Simulation summary

## HfZr3O8 [Pmm2]
r²SCAN results
remark: without LO-TO splitting
ω_max(Γ): 952 cm-1